We ran r2SCAN on Pa2CrSrO8 (Cmmm) and found that its E(VB) − E(VB−1) in the spin channel of the valence-band maximum is 0.02 eV.